Computed values

Mg2NiSn (space group F-43m) by DFT (r2SCAN) -> magnetic moment 0.00 μB per formula unit
Rb2Mn3S4 (space group Ibam) by r2SCAN+rVV10 -> magnetic moment 0.00 μB per formula unit